## AgTiF6 in P-1, (01-1) surface, ending in F over 2 F
DFT (r2SCAN) results
tensile surface stress averaged over directions: 0.1 N/m

## SrCdS₂O₈ in R3̄, rhombohedral
DFT (r2SCAN) results
remark: without LO-TO splitting
highest zone-center phonon: 1172 cm-1

## Cr₂CoRu in Immm, orthorhombic
DFT (r2SCAN) results
formation energy: 0.1 eV/atom

## Mn2GaAlSi2 in P4mm
HSEsol, of the electrons alone, at long wavelengths results
birefringence: 0.027
refractive index: 4.172

## Hf₆Fe₅Cu(101) in Immm, orthorhombic
DFT (r2SCAN) results
work function: 3.9 eV

## ZrTe₅ in Cm, monoclinic
r2SCAN + SOC results
remark: The undoped crystal's own electrons and holes change the coefficient by 10 μV/K or more up to 10¹⁸ per cm³ at 300 K, up to 10¹⁹ at 600 K and up to 10²⁰ at 900 K, and the second set's often at heavier doping and lower temperature too. Those values hang on the gap, and on giving electrons and holes the same relaxation time. r2SCAN usually makes a gap too narrow. HSE06 gives these bands a gap of 0.29 eV
undoped conductivity over relaxation time (best conducting, 300 K): 0.057 ×10¹⁸ per Ω m s
undoped conductivity over relaxation time (best conducting, 600 K): 1.4 ×10¹⁸ per Ω m s
undoped conductivity over relaxation time (best conducting, 900 K): 5.5 ×10¹⁸ per Ω m s
undoped conductivity over relaxation time (second, 300 K): 0.055 ×10¹⁸ per Ω m s
undoped conductivity over relaxation time (second, 600 K): 1.2 ×10¹⁸ per Ω m s
undoped conductivity over relaxation time (second, 900 K): 4.5 ×10¹⁸ per Ω m s

## FeCoSi in Pnma, orthorhombic, double counting: fixed, bands: pbesol, kelvin: 600
PBEsol+DMFT at 600 K with a fixed double counting results
magnetic ions' share of the states at the poorer edge of the gap by DMFT, taken as 0 if there is no gap or a wide band sets it: 0.00 %

## Ag₂InBS₄ in I4̄, tetragonal
r2SCAN+rVV10 results
magnetic moment: 0.0 μB/atom

## BaPt₅Ga₃ in Cmcm, orthorhombic
DFT (r2SCAN) results
nearest neighbours (Pt–Ga): 2.41 Å
nearest neighbours (Ba–Ga): 3.44 Å

## SF6 in Im-3m, at 6 GPa
vdW-DF results
lowest optical phonon at the zone centre (negative if imaginary): -93.47 cm⁻¹

## In₂Se₃ in R3m, rhombohedral, temperature: 600, bands: hse06, carriers: holes, doping: 19
strained cells' levels (r2SCAN, without spin-orbit coupling) results
holes' deformation potential: 1.7 eV

## CdSnP₂(110) (I4̄2d)/AlInAs₂(100) (P4̄m2) [zincblende (110)] interface
hybrid DFT (HSE06) results
remark: not checked against measurements
valence offset (film less substrate): -0.22 eV
conduction offset (film less substrate): -0.43 eV